compound	space group	functional	result
olivine-type NaEuGeO₄	-	DFT (r2SCAN)	m_e* (DOS) 11 m_0; effective conduction band density of states (300 K) 9.3e+20 cm^-3; energy distance to the next-lowest conduction band with the same spin orientation 0.00 eV; energy distance to the bottom of the conduction band of opposite spin 3.21 eV; hole effective mass m_h* 2.7 m_0; hole DOS effective mass 2.3 m_0
InGaThCl₆	#163	r2SCAN+rVV10	m_e* (DOS) 12 m_0; effective conduction band density of states (300 K) 9.8e+20 cm^-3; energy separation to the next conduction band 0.00 eV; hole effective mass m_h* 1.6 m_0; hole DOS effective mass 1.9 m_0; effective density of states in the valence band at room temperature 6.4e+19 cm^-3
Rb₂VCl₄	#139	r2SCAN+U+rVV10	m_e* (DOS) 2.9 m_0; effective conduction band density of states (300 K) 1.2e+20 cm^-3; energy distance to the next-lowest conduction band with the same spin orientation 0.22 eV; hole effective mass m_h* 7.9 m_0; hole DOS effective mass 9.0 m_0; effective density of states in the valence band at room temperature 6.8e+20 cm^-3
Sr₃AtO₇	#8	DFT (r2SCAN)	m_e* (DOS) 0.38 m_0; effective conduction band density of states (300 K) 6e+18 cm^-3; energy distance to the next-lowest conduction band with the same spin orientation 0.62 eV; energy distance to the bottom of the conduction band of opposite spin 0.11 eV; hole effective mass m_h* 5.0 m_0; hole DOS effective mass 2.9 m_0
ordered Ba₁.₅Ca₀.₅Si	#72	DFT (r2SCAN)	m_e* (DOS) 0.24 m_0; effective conduction band density of states (300 K) 2.9e+18 cm^-3; energy separation to the next conduction band 0.63 eV; hole effective mass m_h* 0.48 m_0; hole DOS effective mass 0.58 m_0; effective density of states in the valence band at room temperature 1.1e+19 cm^-3
GaVO₃	#11	r2SCAN+U	m_e* (DOS) 4.6 m_0; effective conduction band density of states (300 K) 2.5e+20 cm^-3; energy distance to the next-lowest conduction band with the same spin orientation 0.09 eV; hole effective mass m_h* 7.1 m_0; hole DOS effective mass 11 m_0; effective density of states in the valence band at room temperature 9.7e+20 cm^-3
Rb₂RuTe₃O₁₂	#166	DFT (r2SCAN)	m_e* (DOS) 7.4 m_0; effective conduction band density of states (300 K) 5e+20 cm^-3; energy distance to the next-lowest conduction band with the same spin orientation 0.00 eV; hole effective mass m_h* 8.0 m_0; hole DOS effective mass 10 m_0; effective density of states in the valence band at room temperature 8.4e+20 cm^-3
trigonal GST-427	-	r2SCAN+rVV10	m_e* (DOS) 0.71 m_0; effective conduction band density of states (300 K) 1.5e+19 cm^-3; energy separation to the next conduction band 0.00 eV; hole effective mass m_h* 0.076 m_0; hole DOS effective mass 0.10 m_0; effective density of states in the valence band at room temperature 8.4e+17 cm^-3
BaSn₂O₃	#34	DFT (r2SCAN)	m_e* (DOS) 0.60 m_0; effective conduction band density of states (300 K) 1.2e+19 cm^-3; energy separation to the next conduction band 0.40 eV; hole effective mass m_h* 0.79 m_0; hole DOS effective mass 1.1 m_0; effective density of states in the valence band at room temperature 3e+19 cm^-3
KNa2NpCl6	R3	r2SCAN+rVV10	m_e* (DOS) 25 m_0; effective conduction band density of states (300 K) 3.1e+21 cm^-3; energy distance to the next-lowest conduction band with the same spin orientation 0.11 eV; energy distance to the bottom of the conduction band of opposite spin 0.77 eV; hole DOS effective mass 21 m_0; effective density of states in the valence band at room temperature 2.4e+21 cm^-3
Ta₂CoIrSn₂	#6	DFT (r2SCAN)	m_e* (DOS) 2.4 m_0; effective conduction band density of states (300 K) 9.6e+19 cm^-3; energy separation to the next conduction band 0.10 eV; hole effective mass m_h* 1.3 m_0; hole DOS effective mass 2.1 m_0; effective density of states in the valence band at room temperature 7.7e+19 cm^-3
PbVWO₆	#5	r2SCAN+U	m_e* (DOS) 4.1 m_0; effective conduction band density of states (300 K) 2.1e+20 cm^-3; energy distance to the next-lowest conduction band with the same spin orientation 0.17 eV; energy distance to the bottom of the conduction band of opposite spin 0.63 eV; hole effective mass m_h* 3.5 m_0; hole DOS effective mass 2.9 m_0
C₄H₁₀ClNO₃	#4	r2SCAN+rVV10	m_e* (DOS) 3.0 m_0; effective conduction band density of states (300 K) 1.3e+20 cm^-3; energy separation to the next conduction band 0.07 eV; hole effective mass m_h* 47 m_0; hole DOS effective mass 29 m_0; effective density of states in the valence band at room temperature 3.9e+21 cm^-3
C₇H₆O₂	#14	r2SCAN+rVV10	m_e* (DOS) 16 m_0; effective conduction band density of states (300 K) 1.6e+21 cm^-3; energy separation to the next conduction band 0.00 eV; hole effective mass m_h* 16 m_0; hole DOS effective mass 16 m_0; effective density of states in the valence band at room temperature 1.7e+21 cm^-3
Cd3Sc2Ge3O12	Ia-3d	DFT (r2SCAN)	m_e* (DOS) 0.33 m_0; effective conduction band density of states (300 K) 4.8e+18 cm^-3; energy separation to the next conduction band 1.97 eV; hole effective mass m_h* 11 m_0; hole DOS effective mass 17 m_0; effective density of states in the valence band at room temperature 1.8e+21 cm^-3
Fr₃OI	#194	r2SCAN+rVV10	m_e* (DOS) 0.26 m_0; effective conduction band density of states (300 K) 3.4e+18 cm^-3; energy separation to the next conduction band 1.18 eV; hole effective mass m_h* 9.6 m_0; hole DOS effective mass 22 m_0; effective density of states in the valence band at room temperature 2.6e+21 cm^-3
K2SrOsO6	I4/m	DFT (r2SCAN)	m_e* (DOS) 2.2 m_0; effective conduction band density of states (300 K) 8.4e+19 cm^-3; energy separation to the next conduction band 0.58 eV; hole effective mass m_h* 4.1 m_0; hole DOS effective mass 13 m_0; effective density of states in the valence band at room temperature 1.2e+21 cm^-3
La(SO4)Br	C2/m	DFT (r2SCAN)	m_e* (DOS) 20 m_0; effective conduction band density of states (300 K) 2.3e+21 cm^-3; energy separation to the next conduction band 0.00 eV; hole effective mass m_h* 1.2 m_0; hole DOS effective mass 9.4 m_0; effective density of states in the valence band at room temperature 7.2e+20 cm^-3
Co2Sc2O7	I41/a	r2SCAN+U	m_e* (DOS) 1.0 m_0; effective conduction band density of states (300 K) 2.7e+19 cm^-3; energy distance to the next-lowest conduction band with the same spin orientation 0.09 eV; hole effective mass m_h* 3.1 m_0; hole DOS effective mass 4.9 m_0; effective density of states in the valence band at room temperature 2.7e+20 cm^-3
ZnPt(CN)₄ (zinc tetracyanoplatinate)	#132	DFT (r2SCAN)	m_e* (DOS) 8.7 m_0; effective conduction band density of states (300 K) 6.5e+20 cm^-3; energy separation to the next conduction band 0.00 eV; hole effective mass m_h* 24 m_0; hole DOS effective mass 16 m_0; effective density of states in the valence band at room temperature 1.6e+21 cm^-3
Cs3U2NpS9	P-3m1	r2SCAN+rVV10	m_e* (DOS) 20 m_0; effective conduction band density of states (300 K) 2.3e+21 cm^-3; energy distance to the next-lowest conduction band with the same spin orientation 0.00 eV; energy distance to the bottom of the conduction band of opposite spin 0.02 eV; hole effective mass m_h* 1.2 m_0; hole DOS effective mass 0.72 m_0
LiPuCl₅	#15	r2SCAN+rVV10	m_e* (DOS) 9.0 m_0; effective conduction band density of states (300 K) 6.8e+20 cm^-3; energy distance to the next-lowest conduction band with the same spin orientation 0.00 eV; energy distance to the bottom of the conduction band of opposite spin 1.10 eV; hole effective mass m_h* 6.0 m_0; hole DOS effective mass 4.1 m_0
calcium ferrite-type strontium indate	-	DFT (r2SCAN)	m_e* (DOS) 0.27 m_0; effective conduction band density of states (300 K) 3.6e+18 cm^-3; energy separation to the next conduction band 1.58 eV; hole effective mass m_h* 4.2 m_0; hole DOS effective mass 16 m_0; effective density of states in the valence band at room temperature 1.5e+21 cm^-3
Rb3SmSc2Te6	C2/m	r2SCAN+rVV10	m_e* (DOS) 1.7 m_0; effective conduction band density of states (300 K) 5.3e+19 cm^-3; energy separation to the next conduction band 0.14 eV; hole effective mass m_h* 0.48 m_0; hole DOS effective mass 0.92 m_0; effective density of states in the valence band at room temperature 2.2e+19 cm^-3